Computed values

When Mg_Ga in GaZnON in Pca21, No. 29 is calculated with HSE06 (remark: further charges may be stable), the (0/1-) acceptor level above the valence band is 0.65 eV and the (0/1-) acceptor level below the conduction band is 2.02 eV.
We ran HSE06 on S on P's site next to interstitial H in zinc-blende InP in F-43m and found that its (2+/0) transition level above the valence band is 0.83 eV and its (2+/0) transition level below the conduction band is 0.52 eV.
We ran HSE06 on O_i in CdK2O2 in Pbcn, No. 60 (remark: further charges may be stable) and found that its (0/2-) transition level above the valence band is 2.59 eV and its (0/2-) transition level below the conduction band is 0.14 eV.
When the N_O-F_O complex in hafnon (hafnium orthosilicate) is calculated with r2SCAN (remark: the host may rearrange around F_O–N_O(-2)), the (0/2-) transition level above the valence band is 5.08 eV.
When Sr_Ag in AgSrAsO4 in Cmcm, No. 63 is calculated with DD-RSH-CAM, the (1+/0) donor level above the valence band is 5.01 eV and the (1+/0) donor level below the conduction band is 0.06 eV.
When P on Ge's site next to P on Ge's site in diamond-cubic Ge in Fd-3m is calculated with r2SCAN, the (2+/1+) double donor level above the valence band is 0.00 eV and the (1+/0) donor level above the valence band is 0.21 eV.
We ran DD-RSH-CAM on V_N in C18H15CrNO3 in P-1, No. 2 (remark: further charges may be stable) and found that its (0/1-) acceptor level above the valence band is 3.50 eV and its (0/1-) acceptor level below the conduction band is 2.27 eV.
We ran DD-RSH-CAM on interstitial Cu in beta-B2O3 in Cmc21 (remark: further charges may be stable) and found that its (2+/1+) double donor level above the valence band is 4.53 eV, its (2+/1+) double donor level below the conduction band is 8.44 eV, its (1+/1-) transition level above the valence band is 8.57 eV and its (1+/1-) transition level below the conduction band is 4.39 eV.
We ran DD-RSH-CAM on F_i in bixbyite indium(III) oxide in Ia-3, No. 206 (remark: further charges may be stable) and found that its (0/1-) acceptor level above the valence band is 1.97 eV and its (0/1-) acceptor level below the conduction band is 1.73 eV.
We ran DD-RSH-CAM on N_O in PdLaSbO6 in P312, No. 149 and found that its (1+/0) donor level above the valence band is 0.49 eV, its (1+/0) donor level below the conduction band is 4.39 eV, its (0/1-) acceptor level above the valence band is 3.69 eV and its (0/1-) acceptor level below the conduction band is 1.19 eV.
When Ga_Zn in ZnGa2S4 (zinc thiogallate) in P-42m, No. 111 is calculated with HSE06 (remark: further charges may be stable), the (1+/0) donor level above the valence band is 3.13 eV and the (1+/0) donor level below the conduction band is 0.04 eV.
We ran HSE06 on Si_B in Ca4LaO(BO3)3 (LaCOB) in Cm, No. 8 (Wyckoff position 4b at (0.31, 0.2, 0.76)) and found that its (1+/1-) transition level above the valence band is 4.54 eV and its (1+/1-) transition level below the conduction band is 1.52 eV.
When Te_Hg in ordered Hg0.125Cd0.875Te in F-43m, No. 216 is calculated with r2SCAN+rVV10 with HSE06 band edges (remark: further charges may be stable), the (2+/1+) double donor level above the valence band is 0.17 eV, the (2+/1+) double donor level below the conduction band is 1.11 eV, the (1+/0) donor level above the valence band is 0.40 eV and the (1+/0) donor level below the conduction band is 0.88 eV.
When Cl_O in alpha-magnesium orthogermanate (crystallographic site 8d, x/a = 0.16, y/b = 0.52, z/c = 0.27) is calculated with HSE06, the (1+/1-) transition level above the valence band is 4.52 eV and the (1+/1-) transition level below the conduction band is 0.96 eV.
When the P_N-Mg_Ga complex in alpha-gallium(III) nitride is calculated with HSE06 (remark: Mg_Ga–P_N can rearrange into a lower defect), the (0/1-) acceptor level above the valence band is 1.07 eV and the (0/1-) acceptor level below the conduction band is 2.13 eV.
We ran r2SCAN with HSE06 band edges on F_S in InBi2AgS5 in Cmc21, No. 36 (4a site at (0, 0.43, 0.93)) and found that its (1+/0) donor level above the valence band is 1.33 eV and its (1+/0) donor level below the conduction band is 0.53 eV.